First-principles data

[G0W0 with spin-orbit coupling] LiPbBiF8 (I-4): calculated electronic band gap = 5.37 eV